monoclinic N3 Ta2 V1 (space group Cm, No. 8) (cell parameters taken from Ta₂NbN₃) was studied in PBEsol+DMFT, where its electronic heat capacity coefficient γ equals 1.002 mJ/(mol K²). Sc2TiS4 (space group Cmmm) was studied in PBEsol+DMFT, where its electronic heat capacity coefficient γ equals 17.213 mJ/(mol K²). cubic Co7 Sn1 (space group Fm3̄m, No. 225) (+2.4% strain along [110], no Poisson relaxation) was studied in PBEsol+DMFT, where its electronic heat capacity coefficient γ equals 91.52 mJ/(mol K²). monoclinic Co2 Cu2 Pd1 (space group C2/m, No. 12) was studied in PBEsol+DMFT, where its electronic heat capacity coefficient γ equals 99.60 mJ/(mol K²). Within PBEsol+DMFT, orthorhombic K1 Ni2 Te2 (space group Fmmm, No. 69) is found to have an electronic heat capacity coefficient γ of 18.170 mJ/(mol K²). corundum-type vanadium sesquioxide (V2O3) (+2% [112̄0] uniaxial strain) was studied in PBEsol+DMFT, where its electronic heat capacity coefficient γ equals 75.35 mJ/(mol K²). Within PBEsol+DMFT, Ti3Pd2PtIn3 (space group P-62m) is found to have an electronic heat capacity coefficient γ of 33.597 mJ/(mol K²). Within PBEsol+DMFT, tetragonal As1 Co1 Pd1 (space group P4/nmm, No. 129) is found to have an electronic heat capacity coefficient γ of 1.596 mJ/(mol K²). Measurements on unstrained Ti2AlN (MAX phase, P63/mmc) find a Sommerfeld coefficient of 5.92 mJ/(mol K²) (low-temperature heat capacity). MAX-phase Ti₂AlN (under biaxial strain of -1% in the (0001) plane) was studied in PBEsol+DMFT, where its electronic heat capacity coefficient γ equals 4.944 mJ/(mol K²). The (111) facet of cubic Fe (iron) (space group Fm3̄m, No. 225) (t_film = 5.9 Å) was studied in PBEsol+DMFT, where its electronic heat capacity coefficient γ equals 8.112 mJ/(mol K²). beta-divanadium nitride (V2N) was studied in PBEsol+DMFT, where its electronic heat capacity coefficient γ equals 4.950 mJ/(mol K²). L10 VRh was studied in PBEsol+DMFT, where its electronic heat capacity coefficient γ equals 7.232 mJ/(mol K²). Within PBEsol+DMFT, hexagonal Hf1 Sn1 Ti1 (space group P6₃/mmc, No. 194) is found to have an electronic heat capacity coefficient γ of 2.262 mJ/(mol K²). Within PBEsol+DMFT, Pd3Sn (space group P63/mmc) (on the lattice of Ag3Sn) is found to have an electronic heat capacity coefficient γ of 3.720 mJ/(mol K²). trigonal C4 Mo2 Si1 Zr1 (space group P3m1, No. 156) was studied in PBEsol+DMFT, where its electronic heat capacity coefficient γ equals 6.792 mJ/(mol K²). Within PBEsol+DMFT, the (100) orthorhombic Ge6 Mo2 W1 surface (space group Fmmm, No. 69) (t_film = 4.7 Å) is found to have an electronic heat capacity coefficient γ of 15.984 mJ/(mol K²). Within PBEsol+DMFT, Ru2CoNi2Al3 (space group R3m) (+1% uniaxial strain along [1-100]) is found to have an electronic heat capacity coefficient γ of 91.36 mJ/(mol K²). cubic Co4 Ni1 Ti1 (space group F4̄3m, No. 216) was studied in PBEsol+DMFT, where its electronic heat capacity coefficient γ equals 73.20 mJ/(mol K²). Within PBEsol+DMFT, monoclinic Al1 Nb1 (space group P2₁/m, No. 11) is found to have an electronic heat capacity coefficient γ of 3.080 mJ/(mol K²). Within PBEsol+DMFT, tetragonal Ba1 F1 Ni1 P1 (space group P4/nmm, No. 129) (+1.6% biaxial strain in (001), no Poisson relaxation) is found to have an electronic heat capacity coefficient γ of 3.556 mJ/(mol K²). Within PBEsol+DMFT, rhombohedral C7 Cr2 Si2 Ti3 (space group R3m, No. 160) is found to have an electronic heat capacity coefficient γ of 27.30 mJ/(mol K²). Within PBEsol+DMFT, monoclinic C1 Ga2 Mn2 Sc2 (space group C2/m, No. 12) is found to have an electronic heat capacity coefficient γ of 15.386 mJ/(mol K²). trigonal C2 Mo1 Nb2 Ta1 (space group P3m1, No. 156) was studied in PBEsol+DMFT, where its electronic heat capacity coefficient γ equals 5.862 mJ/(mol K²). Within PBEsol+DMFT, cubic In1 Ru2 W1 (space group Fm3̄m, No. 225) is found to have an electronic heat capacity coefficient γ of 14.676 mJ/(mol K²).